First-principles data

When CaGa₆Se₁₀ (C2, no. 5) is calculated with r2SCAN+rVV10, the n-type DOS effective mass is 0.21 m0, the effective density of states in the conduction band at room temperature is 2.4e+18 per cm³, the CB1–CB2 separation is 0.57 eV, the hole effective mass is 2.8 m0, the DOS effective mass m*_DOS (holes) is 3.3 m0 and the hole effective density of states (Nv) at room temperature is 1.5e+20 per cm³.

When Tl₂Te₃ (C2/c, no. 15) is calculated with r2SCAN+rVV10, the n-type DOS effective mass is 0.45 m0, the effective density of states in the conduction band at room temperature is 7.6e+18 per cm³, the CB1–CB2 separation is 0.53 eV, the hole effective mass is 0.37 m0, the DOS effective mass m*_DOS (holes) is 2.3 m0 and the hole effective density of states (Nv) at room temperature is 9e+19 per cm³.

When Sr3CoScO6 (R-3c) is calculated with r2SCAN+U, the n-type DOS effective mass is 20 m0, the effective density of states in the conduction band at room temperature is 2.3e+21 per cm³, the CB1–CB2 separation is 0.00 eV, the hole effective mass is 3.7 m0, the DOS effective mass m*_DOS (holes) is 3.4 m0 and the hole effective density of states (Nv) at room temperature is 1.6e+20 per cm³.

We ran r2SCAN on K₃IrO₄ (I4/mmm, no. 139) and found that its n-type DOS effective mass is 1.0 m0, its effective density of states in the conduction band at room temperature is 2.7e+19 per cm³, its energy difference from the first conduction band to the next with the same spin is 4.39 eV, its opposite-spin CB edge relative to the overall CB minimum is 0.44 eV, its hole effective mass is 7.5 m0 and its DOS effective mass m*_DOS (holes) is 7.6 m0.